Simulation summary

Cu2BeSiSe4 in I-4
functional: DFT (r2SCAN)
cell volume V: 314.4 Å³
number of atoms in the cell: 16

Ag2BeGeSe4 in I-4
functional: r2SCAN+rVV10
unit-cell volume (16 atoms): 363.2 Å³

BaGaSiF in P4/nmm
functional: r2SCAN+D3(BJ)-ATM+SOC
unit-cell volume: 171.4 Å³
number of formula units Z: 2

ordered Hg₀.₅Zn₀.₅O in R-3m
functional: DFT (r2SCAN)
volume of the conventional unit cell (hexagonal axes, 12 atoms): 161.4 Å³